DFT results

RbK2GeF8 in No. 10 by r²SCAN -> mean atomic volume 15.9 A^3/atom